| crystal | space group | method | E above hull [meV/atom] | E_coh [eV atom⁻¹] | theoretical density [g/cm³] | ΔH_f (incl. SOC) [eV atom⁻¹] |
|---|---|---|---|---|---|---|
| TiTeSe4 | Imma | r²SCAN+rVV10 | 25 | 3.67 | 5.28 | -0.627 |